DFT results

[DFT-r2SCAN] LaMg2AuSn in I4mm: phonon energy ħω below which 50% of the resistivity ρ(77 K) arises = 7.9 meV
[DFT-r2SCAN] Pt5AlP in P4/mmm: phonon energy ħω below which 50% of the resistivity ρ(77 K) arises = 6.4 meV
[DFT-r2SCAN] SrPd4B in Pnma: phonon energy ħω below which 50% of the resistivity ρ(77 K) arises = 10 meV
[DFT-r2SCAN] Ag3Sn in I4/mmm: phonon energy ħω below which 50% of the resistivity ρ(77 K) arises = 8.5 meV
[DFT-r2SCAN] LaRh2Si2 in I4/mmm: phonon energy ħω below which 50% of the resistivity ρ(77 K) arises = 14 meV
[DFT-r2SCAN] PtAg7 in Fm-3m: phonon energy ħω below which 50% of the resistivity ρ(77 K) arises = 12 meV
[PBEsol with spin–orbit coupling] YAu2Si2 in I4/mmm: phonon energy ħω below which 50% of the resistivity ρ(77 K) arises = 8.6 meV
[DFT-r2SCAN] LuHCl in R-3m: phonon energy ħω below which 50% of the resistivity ρ(77 K) arises = 10 meV
[DFT-r2SCAN] tetragonal yttrium dicarbide in I4/mmm: phonon energy ħω below which 50% of the resistivity ρ(77 K) arises = 14 meV
[DFT-r2SCAN] TaW in Pm-3m: phonon energy ħω below which 50% of the resistivity ρ(77 K) arises = 18 meV
[DFT-r2SCAN] LaMg2Sb2 in P-3m1: phonon energy ħω below which 50% of the resistivity ρ(77 K) arises = 7.0 meV
[DFT-r2SCAN] LaPd6Si4 in P-6m2: phonon energy ħω below which 50% of the resistivity ρ(77 K) arises = 12 meV